Computed values

crystal; space group; system; method; remark; result
Sc₅Rh₄Cu; P4/mmm, #123; +4.5% shear strain between [100] and [001]; optPBE-vdW; -; "density of states N(E) averaged over approximately E_F ± 0.2 eV 0.455 states/eV per atom; strain energy per atom 5.459 meV/atom; shear stress component 2.324 GPa"
Au₃InSb₂; I4/mmm, #139; +1.8% shear strain between [100] and [001]; r²SCAN+D4; -; density of states N(E) averaged over approximately E_F ± 0.2 eV 0.390 states/eV per atom
CsPa2O6; Fd-3m; -; r²SCAN; -; magnetic moment per atom 0.11 μ_B/atom
AgZn₂InTe₄; I4̄2m, #121; hole-type charge carriers; r²SCAN + spin-orbit coupling; The undoped crystal's own electrons and holes change the coefficient by 10 μV/K or more up to 10¹⁸ per cm³ at 900 K, and the second set's often at heavier doping and lower temperature too. Those values hang on the gap, and on giving electrons and holes the same relaxation time. r2SCAN usually makes a gap too narrow. HSE06 gives these bands a gap of 1.28 eV; "thermoelectric power at 900 K and a carrier density of 1e+18 cm⁻³ 588 uV/K; thermoelectric power at 900 K and a carrier density of 1e+19 cm⁻³ 421 uV/K; thermoelectric power at 900 K and a carrier density of 1e+20 cm⁻³ 234 uV/K; thermoelectric power at 900 K and a carrier density of 1e+21 cm⁻³ 94 uV/K"
Cs₄Au₆S₅; P31m, #157; -; r²SCAN and r²SCAN+rVV10; -; "largest electro-optic tensor element r_ij 2.94 pm/V; max. electro-optic FOM (n³r) 21.4 pm/V; highest n³r normalized by the relative permittivity in the field direction 3.80 pm/V"
LaAgZnAl₂; I4̄m2, #119; -; r²SCAN; -; formation energy per atom -0.42 eV atom⁻¹
Cu₂CdSiTe₂S₂; Fmm2, #42; at 300 K; r²SCAN; -; "frequency ω at which the normalized cumulative κ_L of 100 nm grains reaches 50% 37 1/cm; frequency ω at which the normalized cumulative κ_L of 100 nm grains reaches 90% 77 1/cm"
TaNb3Ga2; Cmmm; -; r²SCAN; -; "Ta 5d contribution to N(E_F) in states per eV per Ta atom 0.48; Nb 4d contribution to N(E_F) in states per eV per Nb atom 0.71; Ga 4s contribution to N(E_F) in states per eV per Ga atom 0.016; Ga 4p contribution to N(E_F) in states per eV per Ga atom 0.15"
orthorhombic BiSbSe₃; -; -; r²SCAN+rVV10 and r²SCAN; -; "Fröhlich coupling constant α for electrons 0.902; electron polaron stabilization energy 16 meV; electron polaron mass 0.47 m0; dimensionless Fröhlich hole–phonon coupling constant 1.71; stabilisation energy of the hole polaron 31 meV; m_pol (holes) 1.8 m0"
Cs₂NaLiTe₂; P4̄m2, #115; -; GGA-PBEsol; -; "mean high-frequency relative permittivity 4.599; isotropically averaged refractive index n(λ → ∞) 2.145; refractive index difference n_e − n_o -0.064"
SnPTe3; Pc; 119Sn Mössbauer spectrum; r²SCAN+rVV10; -; mean isomer shift δ with respect to CaSnO₃ or SnO₂ 3.58 mm/s
Mg₃As₂ (trimagnesium diarsenide); Ia3̄, #206; oxygen on the arsenic site, site 24d at 0.27 0 0.25; DD-RSH-CAM; -; "E(+/0) - E_VBM 1.69 eV; donor ionization energy (+/0) 0.63 eV; acceptor ionization energy (0/-) 1.85 eV; E_CBM - E(0/-) 0.47 eV"